First-principles data

DFT (r2SCAN) gives TiNb3O6 (space group R-3) a unit cell volume (hexagonal axes) of 784.2 Å³, a number of formula units Z of 6 and a volume per atom of 13.07 Å³.